Calculated properties

La<sub>3</sub>Pd<sub>4</sub>Cd<sub>4</sub> (Immm) by DFT-HSE06 => volume 23.4 Å³/atom
AgGeSiP<sub>3</sub> (Cm) by DFT-r2SCAN => electron-phonon coupling λ with 0.1 holes per atom in r2SCAN 0.11, logarithmic mean energy of the phonons that couple with 0.1 holes per atom in r2SCAN 15.8 meV, superconducting temperature by anisotropic theory with 0.1 holes per atom in r2SCAN 0.0 K, superconducting temperature with 0.1 holes per atom in r2SCAN 0.0 K
RbSrVF<sub>6</sub> (Imma) by r²SCAN+U => volume 16.7 Å³/atom
NaCaBr<sub>3</sub> (R-3) by r²SCAN+SOC => valence spin splitting 0.00 meV, valence spin splitting coefficient α 0.00 eV Å, conduction spin splitting 0.00 meV, conduction spin splitting coefficient α 0.00 eV Å